compound; symmetry; system; functional; remark; result
ordered Bi2Se1.5S1.5; Pmc21; sulfur vacancy defect, site 2b at 0.5 0.45 0.27, in the growth that favours it most; r²SCAN+rVV10 with HSE06 band edges; further charges may be stable; defect formation enthalpy with the Fermi energy at midgap 0.13 eV
B2 RuHf; Pm-3m; -; r²SCAN; -; "vibrational free energy F_vib at T = 50 K 29 meV/atom; vibrational free energy F_vib at T = 100 K 26 meV/atom; vibrational free energy F_vib at T = 200 K 7 meV/atom; vibrational free energy F_vib at T = 298 K -22 meV/atom; vibrational free energy F_vib at T = 600 K -156 meV/atom; vibrational free energy F_vib at T = 1000 K -393 meV/atom"
film of tetragonal NiSi3P4(102) on cubic HfO2(110); -; -; r²SCAN+rVV10; -; "work of separation per unit area 1.80 J/m²; shortest film–substrate distance 1.66 Å; interface dipole barrier 3.00 eV"
Al2Cu3Ca; Cmmm; -; r²SCAN; -; "average net Bader charge per Ca atom 1.37 e; average net Bader charge per Cu atom -1.00 e; average net Bader charge per Al atom 0.81 e"